{"formula": "YAgOSe", "sg": "P4/nmm", "xc": "DFT (PBEsol)", "unit cell volume (8 atoms) [Å³]": 140.9, "volume per atom [Å³]": 17.61}